Simulation summary

r2SCAN+rVV10 predicts that rhombohedral In6Se3S2 in R-3m, no. 166 has a magnetic moment of 0.00 μB per formula unit.